DFT results

| compound | functional | cell volume [Å³] | number of atoms in the cell |
|---|---|---|---|
| aluminum | DFT (PBEsol) | 64.71 | 4 |